At the PET-OMat-S (machine-learned potential) level, full-Heusler SnNi<sub>2</sub>Zr shows a volume of the unit cell of 250.1 Å³ and a number of formula units Z of 4.
At the r²SCAN level, Sr2HfTiO6 (Pmm2) shows a volume of the unit cell of 130.2 Å³ and a number of atoms in the cell of 10.
At the rev-vdW-DF2 level, TiWS<sub>3</sub>Se (P3m1, No. 156) shows a volume of the unit cell of 113.7 Å³ and a number of atoms in the cell of 6.
According to GGA-PBEsol, In3AlGaPAs4 (C2, #5) has a volume of the unit cell of 1013 Å³ and a number of atoms in the cell of 40.
According to optB88-vdW, WZrTe<sub>4</sub> (tungsten zirconium telluride) (P-6m2, No. 187) has a volume of the unit cell of 177.5 Å³, a number of formula units Z of 1 and a volume per atom of 29.59 Å³.
According to r²SCAN+rVV10, LaYMgO<sub>4</sub> (lanthanum yttrium magnesium oxide) (Pnma, No. 62) has a volume of the unit cell (Z = 4) of 430.4 Å³.
At the GGA-PBEsol level, Sc<sub>3</sub>FeSe<sub>6</sub> (scandium iron selenide) (R-3, No. 148) shows a volume of the unit cell (hexagonal axes) of 1341 Å³ and a number of atoms in the cell of 60.
At the r²SCAN+rVV10 level, ZnRbBrCl<sub>2</sub> (P2<sub>1</sub>/m, No. 11) shows a volume of the unit cell of 305.5 Å³ and a number of atoms in the cell of 10.
According to SevenNet-0 (machine-learned potential), CuAl2-type CuIn<sub>2</sub> has a volume of the unit cell (12 atoms) of 244.9 Å³ and a volume per atom of 20.41 Å³.
At the r²SCAN+rVV10 level, ScC<sub>3</sub>Bi<sub>4</sub> (R3m, No. 160) shows a volume of the unit cell (hexagonal axes) of 2245 Å³ and a number of atoms in the cell of 96.
At the r²SCAN+rVV10 level, TaSe<sub>3</sub> (tantalum selenide) (P2<sub>1</sub>/m, No. 11) shows a volume of the unit cell of 350.4 Å³, a number of atoms in the cell of 16 and a volume per atom of 21.90 Å³.
At the r²SCAN level, the Rh-Ag-Pd compound RhAg<sub>3</sub>Pd<sub>2</sub> (P4/mmm, No. 123) shows a volume of the unit cell (6 atoms) of 95.45 Å³.